DFT results

crystal	symmetry	functional	calculated band gap including spin-orbit coupling [eV]
tetragonal ordered BaPt2Sn1.5Ge0.5	P-4m2, #115	DFT (r2SCAN)	0.00
Cu2ZnGeTe4	I-4	r2SCAN+rVV10	0.00
monoclinic Pd4Au3Zn2	C2/m, #12	DFT (r2SCAN)	0.00
rhombohedral Na4BiIn3O8	R-3m, #166	hybrid DFT (HSE06)	2.44
hexagonal Y3Mg3Pt2Au	P-62m, #189	DFT (r2SCAN)	0.00
tetragonal Sr5Au2Zn	I4/mcm, #140	DFT (r2SCAN)	0.00
tetragonal YInBi2	P4/mmm, #123	r2SCAN+rVV10	0.00
orthorhombic VRh2Pt	Ama2, #40	DFT (r2SCAN)	0.00
monoclinic ordered BaPt3Sn0.5Ge0.5	C2/m, #12	DFT (r2SCAN)	0.00
monoclinic Y2Au6In	C2/m, #12	DFT (r2SCAN)	0.00
Mg2AuSn	P4/mmm	DFT (r2SCAN)	0.00